DFT results

- Mn$_{2}$O(PO$_{4}$) (Pnma): r²SCAN+U principal EFG component V$_{zz}$ at the P site -2.51 ×10²¹ V/m², EFG asymmetry parameter η at the P site 0.79
- lithium vanadium oxide LiV$_{2}$O$_{5}$ (Pnma): r²SCAN+U principal EFG component V$_{zz}$ at the Li site -0.177 ×10²¹ V/m², EFG asymmetry parameter η at the Li site 0.65, absolute value of the nuclear quadrupole coupling constant of lithium 0.171 MHz, max. NQR freq. (Li) 0.091 MHz
- BaPd3Zn2 (P6/mmm): r²SCAN principal EFG component V$_{zz}$ at the Ba site 9.98 ×10²¹ V/m², EFG asymmetry parameter η at the Ba site 0.00, absolute value of the nuclear quadrupole coupling constant of barium 56.9 MHz, max. NQR freq. (Ba) 28.5 MHz, principal EFG component V$_{zz}$ at the Pd site -10.9 ×10²¹ V/m², EFG asymmetry parameter η at the Pd site 0.11
- beta-Na$_{2}$CuP$_{2}$O$_{7}$: r²SCAN+U principal EFG component V$_{zz}$ at the Na site -1.02 ×10²¹ V/m², EFG asymmetry parameter η at the Na site 0.70, absolute value of the nuclear quadrupole coupling constant of sodium 2.57 MHz, max. NQR freq. (Na) 1.39 MHz, principal EFG component V$_{zz}$ at the Cu site -10.4 ×10²¹ V/m², EFG asymmetry parameter η at the Cu site 0.13
- YSc2Au4In (R-3m): r²SCAN principal EFG component V$_{zz}$ at the Y site -5.65 ×10²¹ V/m², EFG asymmetry parameter η at the Y site 0.00, principal EFG component V$_{zz}$ at the Sc site 3.56 ×10²¹ V/m², EFG asymmetry parameter η at the Sc site 0.00, absolute value of the nuclear quadrupole coupling constant of scandium 18.9 MHz, max. NQR freq. (Sc) 4.05 MHz
- thallium scandium plutonium selenide Tl$_{3}$ScPu$_{2}$Se$_{6}$ (C2/m): r²SCAN+rVV10 principal EFG component V$_{zz}$ at the Sc site 0.45 ×10²¹ V/m², EFG asymmetry parameter η at the Sc site 0.15, absolute value of the nuclear quadrupole coupling constant of scandium 2.37 MHz, max. NQR freq. (Sc) 0.507 MHz
- lanthanum cerium yttrium nitride LaCeY$_{2}$N$_{4}$ (P2/m): r²SCAN principal EFG component V$_{zz}$ at the La site -4.16 ×10²¹ V/m², EFG asymmetry parameter η at the La site 0.71, absolute value of the nuclear quadrupole coupling constant of lanthanum 20.7 MHz, max. NQR freq. (La) 4.20 MHz
- wurtzite HgSe (P63mc): r²SCAN+rVV10 principal EFG component V$_{zz}$ at the Se site 0.20 ×10²¹ V/m², EFG asymmetry parameter η at the Se site 0.00